Computed values

Formula & Space group & Case & Functional & Remark & Result \\
\hline
Pd$_{5}$As$_{3}$ & Imm2 & - & r2SCAN+rVV10 & - & volume per atom 16.4 Å³ per atom \\
Sc3RhB2 & Cm & - & r2SCAN & - & net magnetization 0.00 μB per atom \\
Cs$_{2}$CaCu$_{2}$S$_{4}$ & C2/m & - & HSE06 & without LO-TO splitting & ω$_{max}$(Γ) 283 cm^-1 \\
Cs$_{2}$S(001) deposited on BiInO$_{3}$(100) & - & - & r2SCAN+rVV10 & - & W$_{sep}$ 0.84 J/m2; minimum atom–atom distance between film and substrate 2.61 Å; interfacial dipole -2.59 eV \\
C6H4Cl2MnN2 & P21/c & - & r2SCAN+rVV10 & - & average electron effective mass 2.70 m_0 \\
LaTiPO & P4/nmm & S substitutional on P, 1/8 substitution & PBEsol & - & D(E) averaged from about 0.4 eV below to about 0.4 eV above E$_{F}$ 0.519 states/eV per atom \\
LaSc$_{2}$Al$_{3}$ & P4/mmm & - & PET-OMat-S (machine-learned potential) & - & volume per atom 21.8 Å³ per atom \\
film of Os(0001) on C(001) (diamond structure) & - & - & r2SCAN+rVV10 with HSE06 band edges & - & Schottky barrier height for electrons 4.56 eV \\
I4/mmm Th2N2Te(101) on P21/m V2O5(001) & - & - & r2SCAN+rVV10 & - & W$_{sep}$ 0.94 J/m2; minimum atom–atom distance between film and substrate 2.44 Å; interfacial dipole -3.74 eV \\
TlPF6 & R-3m & - & LDA & without LO-TO splitting & ω$_{max}$(Γ) 795 cm^-1 \\
Li$_{2}$CdSiO$_{4}$(110) surface & Pmn2$_{1}$ & terminated by Cd over O, from the bulk band edges & r2SCAN & - & conduction band minimum below the vacuum level 2.36 eV \\
LiCu$_{5}$Br$_{12}$ & C2/m & - & r2SCAN+rVV10 shifted to the HSE06 gap & - & calculated absorption edge offset above E$_{g}$ 0.05 eV; photon energy at which the direct absorption coefficient reaches 10 μm⁻¹ 0.62 eV; direct absorption coefficient at 589 nm 20 per μm; ideal solar conversion efficiency of a 0.5 micron thick PV cell without phonon-assisted absorption 16.6 % \\
LuCuO$_{2}$ & R-3m & - & r2SCAN's harmonic phonons & - & zero-point renormalization of the band gap at fixed lattice parameters (r2SCAN phonons) -334 meV; vibrational correction to E$_{g}$ at 300 K and fixed lattice constants from r2SCAN lattice dynamics -500 meV \\
Zr$_{4}$C$_{2}$AsS & P-6m2 & - & r2SCAN & - & real part of the relative permittivity at 633 nm 2.2; imaginary permittivity ε″ at 633 nm 13 \\
LiRuIn2 & Fm-3m & - & r2SCAN & - & C$_{abs}$/V of a small sphere in water (400–700 nm) 26 μm²/μm³; C$_{abs}$/V of a small sphere in water (700–1350 nm) 5.9 μm²/μm³ \\
Rb$_{3}$CdBr$_{5}$ & I4/mcm & - & r2SCAN+rVV10 & - & Rb 4p electron count per atom (filled states) 6.0; occupied Rb 4p band center relative to the valence band maximum -9.58 eV; Cd 4d electron count per atom (filled states) 10; occupied Cd 4d band center relative to the valence band maximum -7.61 eV; Br 4p electron count per atom (filled states) 5.7; occupied Br 4p band center relative to the valence band maximum -1.43 eV \\
MgCoP$_{4}$O$_{12}$ & C2/c & - & r2SCAN+U & - & Pugh's ratio B/G 1.58; compressional wave velocity 6.39 km/s; v$_{t}$ 3.74 km/s; Debye sound velocity v$_{D}$ 4.15 km/s; T$_{Debye}$ 542 K; minimal lattice thermal conductivity (k$_{min}$) 1.5 W/mK \\
RaInSb & Pnma & Sb-121 Moessbauer spectrometry & r2SCAN+rVV10 & - & chemical isomer shift of antimony with respect to InSb 0.50 mm/s; signed quadrupole coupling constant (QCC) of Sb -12.41 mm/s; electric field gradient (EFG) V$_{zz}$ at antimony nuclei 28.3 ×10²¹ V/m²; (V$_{xx}$ − V$_{yy}$)/V$_{zz}$ at the Sb site 0.32 \\
CaSeO$_{4}$·2H$_{2}$O & C2/c & - & r2SCAN+rVV10 & - & isochoric specific heat capacity (298 K) 0.829 J/g·K \\
NaCu3V4O12 & Im-3 & - & r2SCAN & - & Curie transition temperature 285 K; T$_{ord}$ (mean field) 348 K; Weiss temperature 348 K \\
TlSr2CaCu2O7 & P4/mmm & - & r2SCAN & - & elastic constant C$_{11}$ 234 GPa; elastic constant C$_{12}$ 102 GPa; elastic constant C$_{13}$ 72.0 GPa; elastic constant C$_{33}$ 199 GPa; elastic constant C$_{44}$ 57.1 GPa; elastic constant C$_{66}$ 78.5 GPa \\
Ga8P4As3Sb & P3m1 & - & HSE06 & doubtful: it includes the strain energy of another functional's geometry & ΔH$_{f}$ -0.42 eV per atom \\
CaRh5As2 & Immm & - & r2SCAN & - & spectral extent of optical hyperbolicity 0.00 eV; mean imaginary part of the interband dielectric function from 800 to 2500 nm 41 \\
Hf$_{2}$MoIn & P4/mmm & - & r2SCAN & - & net magnetization 0.00 μB per atom \\